DFT results

When AgCuIn2Te2Se2 (C2) is calculated with r²SCAN+rVV10, the me* is 0.05 m_e. When Ti3Ru4Ga (Pmmm) is calculated with r²SCAN, the Ti 3d electron count per atom (filled states) is 2.7, the normalized first moment of the occupied Ti 3d projected density of states about EF is -2.41 eV, the Ru 4d electron count per atom (filled states) is 7.4, the normalized first moment of the occupied Ru 4d projected density of states about EF is -2.49 eV, the Ga 4s electron count per atom (filled states) is 1.1 and the normalized first moment of the occupied Ga 4s projected density of states about EF is -7.37 eV. We ran r²SCAN on Ag4Al3 (Immm) (remark: metallic, and in good metals electrons carry most of the heat) and found that its bulk/shear modulus ratio is 2.80, its longitudinal speed of sound is 4.59 km s⁻¹, its transverse wave speed cT is 2.26 km s⁻¹, its average sound velocity is 2.53 km s⁻¹, its Debye temperature θD is 297 K and its κph,min is 0.79 W/m·K. We ran HSE on Cs2LiGa3F12 (R-3m) and found that its calculated minimum direct band gap is 8.18 eV and its calculated band-gap energy (incl. SOC) is 8.04 eV. When K2CoI3Br (P21/m) is calculated with r²SCAN+U+rVV10, the heat of formation is -1.17 eV per atom. We ran r²SCAN+rVV10 on the (100) face of Cs3SbS4·H2O (P21/c) (S termination above Cs) and found that its outward relaxation of surface S atoms relative to the slab center is 0.08 Å. We ran r²SCAN on SrCaAg2As2 (P-3m1) and found that its energy above hull (E_hull) is 19 meV/atom, its atomization energy per atom is 3.45 eV per atom and its calculated density is 5.79 g/cm³. When BaPdGa2Ge (I4mm) is calculated with r²SCAN, the C11 is 101 GPa, the C12 is 44.8 GPa, the C13 is 54.6 GPa, the C33 is 101 GPa, the C44 is 36.5 GPa and the C66 is 31.6 GPa. We ran SevenNet-l3i5 (machine-learned potential) on TiMoCo10 (R-3) and found that its bulk modulus B0 is 195 GPa. When Eu11Zn6As12 (C2/m) is calculated with r²SCAN+rVV10, the DOS at the Fermi level is 0.21 per eV per atom. When Pd5PbSb (P4/mmm) is calculated with r²SCAN, the volume-normalised absorption cross-section of a small spherical particle in water over 400–700 nm is 19 μm²/μm³ and the volume-normalised absorption cross-section of a small spherical particle in water over 700–1350 nm is 3.9 μm²/μm³. When C54 TiGe2 (Fddd) is calculated with r²SCAN, the net magnetic moment μ is 0.00 μB/atom. We ran r²SCAN on Sc3Ni2Si4 (C2/m) and found that its minimum Ni–Si interatomic distance is 2.26 Å and its minimum Sc–Si interatomic distance is 2.74 Å. We ran r²SCAN + SOC on KMnP (P4/nmm) and found that its magnetocrystalline anisotropy constant is 0.34 MJ/m³ and its magnetic anisotropy ΔE is 0.14 meV per magnetic atom. When Tl3Se2F (C2/c) is calculated with r²SCAN+rVV10, the Tl 6s electron count per atom (filled states) is 1.6, the DOS-weighted average of E − E_VBM over occupied Tl 6s states is -4.66 eV, the Tl 6p electron count per atom (filled states) is 0.9, the DOS-weighted average of E − E_VBM over occupied Tl 6p states is -3.15 eV, the Se 4p electron count per atom (filled states) is 4.4 and the DOS-weighted average of E − E_VBM over occupied Se 4p states is -1.85 eV. We ran SevenNet-0 (machine-learned potential) on NiCu2Al (F-43m) (on the lattice of PtCu2Al) and found that its lowest optical phonon frequency at Γ (imaginary shown as negative) is 116.2 cm-1.